Computed values

Calculations on lanthanum oxyfluoride (101) [P4/nmm]/single-layer indium monoselenide with r2SCAN+rVV10 (remark: this method missed its lab check) yield an out-of-plane static permittivity of the film's bulk crystal of 13.5 and an ion-clamped dielectric constant of the film's bulk crystal perpendicular to the film plane of 3.42.